Calculated properties

Calculations on tetragonal Ga5PAs4 (space group I-4, tetragonal) with GFN1-xTB (tight binding) yield a unit cell volume of 473.9 Å³ and a number of formula units Z of 2.

Calculations on tetragonal Bi2HfO4Se (space group P4/mmm, tetragonal) with vdW-DF-cx yield a volume of the unit cell (8 atoms) of 121.8 Å³.

Calculations on orthorhombic CaVO3 (space group Pnma, orthorhombic) with PBEsol yield a unit cell volume (20 atoms) of 208.8 Å³ and a volume per atom of 10.44 Å³.

Calculations on stannite-type copper manganese tin sulfide with PET-OMat-S (machine-learned potential) yield a unit-cell volume of 329.3 Å³ and a number of formula units Z of 2.

Calculations on orthorhombic ZrSi3O8 (space group Fmm2, orthorhombic) with PBEsol yield a volume of the conventional unit cell of 990.0 Å³, a number of atoms in the cell of 48 and a volume per atom of 20.63 Å³.

With PBE, we obtain for tetragonal intermetallic Mn2RhPd (space group P4/mmm, tetragonal) (remark: not the ground state) a unit-cell volume of 58.63 Å³ and a number of atoms in the cell of 4.

Calculations on Ba4As2Te (space group P-4) with r2SCAN+rVV10 yield a volume of the conventional unit cell (Z = 4) of 1027 Å³.

Calculations on wurtzite ZnO (space group P63mc) with PBEsol+D3 yield a unit cell volume (Z = 2) of 46.64 Å³ and a volume per atom of 11.66 Å³.

With r2SCAN, we obtain for orthorhombic CuMnSnS4 (copper manganese tin sulfide) (space group Imma, orthorhombic) a unit cell volume of 539.3 Å³ and a number of atoms in the cell of 28.

Calculations on In (space group I4/mmm) with PBEsol+SOC yield a volume of the conventional unit cell (2 atoms) of 51.00 Å³.

With r2SCAN, we obtain for tetragonal intermetallic CaHf2Pt3 (space group P4/mmm, tetragonal) a cell volume V (Z = 1) of 118.0 Å³.

Calculations on tetragonal intermetallic Ba3SrTa4Ir4 (space group I4mm, tetragonal) with SG4 yield a volume of the unit cell of 625.3 Å³, a number of formula units Z of 2 and a volume per atom of 26.06 Å³.

With AM05, we obtain for tetragonal Nb7Ge (niobium germanide) (space group I4/mmm, tetragonal) a unit cell volume of 273.8 Å³ and a number of formula units Z of 2.

With r2SCAN+rVV10, we obtain for rhombohedral Pb7SeBr12 (space group R-3, rhombohedral) a volume of the conventional unit cell (hexagonal axes, 60 atoms) of 2195 Å³ and a volume per atom of 36.59 Å³.

With PBE+U, we obtain for cubic TlCrSiO4 (space group P213, cubic) a unit cell volume of 505.7 Å³, a number of atoms in the cell of 28 and a volume per atom of 18.06 Å³.

With vdW-DF2, we obtain for trigonal BaMoAsO6 (space group P312, trigonal) (remark: doubtful) a unit cell volume (9 atoms) of 142.3 Å³.